{"formula": "Rb4CeAc3S8", "sg": "R-3m", "xc": "r2SCAN+rVV10 shifted to the HSE06 gap", "refractive index at long wavelengths": 1.93, "electronic permittivity": 3.73, "refractive index at 589 nm": 1.97, "birefringence at long wavelengths": 0.072, "birefringence at 589 nm": 0.081, "Abbe number": 31}
{"formula": "WSrON2", "sg": "#29", "case": "T/K = 300", "xc": "DFT-r2SCAN", "median free path (heat carriers) [nm]": 18, "median speed (heat carriers) [km/s]": 2.8, "median lifetime (heat carriers) [ps]": 7.0}